DFT results

Calculations on La1 Mn1 Ni2 (space group No. 166) with r²SCAN yield an Im ε_inter at ħω = 3 eV of 12 and an Im ε_inter at ħω = 5 eV of 6.4.
With PET-OMat-S (machine-learned potential), we obtain for Ba1 Co2 Sb2 (space group No. 139) a bulk modulus of 47 GPa.
With r2SCAN+rVV10, we obtain for TlBiSnTe3 (space group P21/m) an average Bader charge of Tl of 0.47 e, an average Bader charge of Bi of 0.82 e, an average Bader charge of Sn of 0.50 e and an average Bader charge of Te of -0.60 e.
Calculations on Cu2 F8 K1 Rb1 (space group No. 82) with r²SCAN yield an E_above_hull of 64 meV per atom, an atomisation energy per atom of 3.51 eV atom⁻¹ and a ρ of 3.76 g cm⁻³.
Calculations on Au1 K5 O2 Se1 (space group No. 123) with r2SCAN+rVV10 yield a formation energy of -1.23 eV atom⁻¹.
With r2SCAN shifted to the HSE06 gap, we obtain for H3 Li1 O6 Se2 (space group No. 7) an optical absorption edge at 1 μm⁻¹ (direct transitions only) of 6.01 eV, a computed absorption edge offset above E_g of 0.15 eV, an optical absorption edge at 10 μm⁻¹ (direct transitions only) of 6.27 eV, an absorption coefficient at 589 nm from direct transitions of 0.00 per μm and an ideal PCE at 0.5 μm absorber thickness (direct transitions only) of 0.0 %.
Calculations on C6H4IN3 (space group Fdd2) with r2SCAN+D3(BJ) yield an average volume per atom of 13.1 Å³/atom.
Calculations on RbLiZnF6 (space group P312) with r²SCAN yield an average volume per atom of 15.4 Å³/atom.
Calculations on Br7 Cu7 P12 S9 (space group No. 186) with HSE yield a computed smallest direct band-gap energy E_g,dir of 2.80 eV and a computed band gap in the presence of spin-orbit coupling of 2.49 eV.
Calculations on Ge4 Pd1 (space group No. 68) (non-spin-polarized) with r²SCAN yield a ρ of 7.38 g cm⁻³, an atomisation energy per atom of 3.85 eV atom⁻¹ and a density of states at the Fermi level of 0.282 per eV per atom.
Calculations on tetragonal CdSnP2(100)/tetragonal MgSiAs2(001) with r2SCAN+rVV10 with dielectric-dependent hybrid r2SCAN band edges (remark: not checked against measurements) yield a ΔE_v (film relative to the substrate) of 0.08 eV and a ΔE_c (film relative to the substrate) of -0.61 eV.
Calculations on holes in K2Mg5Sn3 (space group I4/mmm) with HSE06 + SOC yield a S (900 K, doping 1e+18 cm⁻³) of -45 uV/K, a S (900 K, doping 1e+19 cm⁻³) of -44 uV/K, a S (900 K, doping 1e+20 cm⁻³) of -34 uV/K and a S (900 K, doping 1e+21 cm⁻³) of 42 uV/K.
Calculations on Li6TeO6 (space group R-3) with HSE yield an electronic part of the relative permittivity (ε_el) of 2.83, a refractive index of 1.68, a Δn of 0.006, a normal-incidence reflectance below the band gap of 0.065 and an electronic part of the polarisability (α_el) of 11.3 Å³ per formula unit.
Calculations on K2 O12 Ta3 W1 (space group No. 166) with r²SCAN yield a number of electrons in occupied 3p states per K atom of 6.0, a normalized first moment of the occupied K 3p projected density of states about E_F of -12.13 eV, a number of electrons in occupied 5d states per Ta atom of 2.3, a normalized first moment of the occupied Ta 5d projected density of states about E_F of -3.43 eV, a number of electrons in occupied 5d states per W atom of 3.0 and a normalized first moment of the occupied W 5d projected density of states about E_F of -4.16 eV.
With r²SCAN, we obtain for the (110) surface plane of CsCl-type LaHg (outermost layer LaHg, subsurface LaHg) a work function Φ of 2.97 eV.
With Meep, on r2SCAN+D4, we obtain for Bi3 S2 Te1 (space group No. 164) an extinction ratio of the wire grid at 193 nm of 4.1 dB and a transmission of the wire grid at 193 nm of 18 %.
With r2SCAN + SOC, we obtain for conduction electrons in Li2Sn(OH)6·2H2O (space group No. 14) a S (300 K, doping 1e+18 cm⁻³) of -409 uV/K, a S (300 K, doping 1e+19 cm⁻³) of -218 uV/K and a S (300 K, doping 1e+20 cm⁻³) of -71 uV/K.
Calculations on As1 Ca6 Sb3 (space group No. 14) with r2SCAN + SOC yield a valence-band spin splitting Δ_v of 0.00 meV, a k-linear spin-splitting coefficient of the valence band of 0.00 eV Å, a conduction-band spin splitting of 0.00 meV and a spin-splitting parameter α of the conduction band of 0.00 eV Å.
Calculations on Ni2 Se3 Ta1 (space group No. 11) with r2SCAN+rVV10 yield a Ni 3d projected DOS at the Fermi level (states/eV per Ni atom) of 0.77, a Ta 5d projected DOS at the Fermi level (states/eV per Ta atom) of 0.35 and a Se 4p projected DOS at the Fermi level (states/eV per Se atom) of 0.28.
Calculations on Cu2 O7 Sr4 (space group No. 14) with r²SCAN yield a bulk modulus of 106 GPa.
Calculations on Mn1 Ni3 (space group No. 59) with r²SCAN yield an unscreened plasma energy of the conduction electrons of 5.23 eV, a minimum Drude plasma frequency over polarization directions of 5.05 eV, a plasmonic FOM (−Re ε/Im ε) at 633 nm of 0.26, a solar absorptance of an opaque sample of 37 %, a luminous transmittance T_lum for a 10 nm thin film of 22 % and a bandwidth of hyperbolic dispersion of 0.00 eV.
Calculations on Ga2V2O7 (space group C2/c) with r2SCAN+U yield a magnetic moment per atom of 0.18 μB/atom.
Calculations on Al4 Rh3 Ru1 (space group No. 47) with r²SCAN yield a reflectance at 450 nm of 44 %, a reflectance at 550 nm of 46 %, a reflectance at 633 nm of 48 % and a reflectance at 650 nm of 48 %.
Calculations on Ba1 O2 Zn1 (space group No. 62) (300 K) with r²SCAN yield a frequency ω at which the normalized cumulative κ_L of 100 nm grains reaches 50% of 65 cm⁻¹ and a frequency ω at which the normalized cumulative κ_L of 100 nm grains reaches 90% of 136 cm⁻¹.